DFT results

Formula & Functional & Interfacial work of separation [J/m^2] & Shortest interfacial contact distance [angstrom] & Interfacial dipole energy [eV] \\
\hline
ScPtSb (110)/tetragonal BaTiO3 (110), fit 2 & r²SCAN+rVV10 & 1.54 & 1.98 & 0.504 \\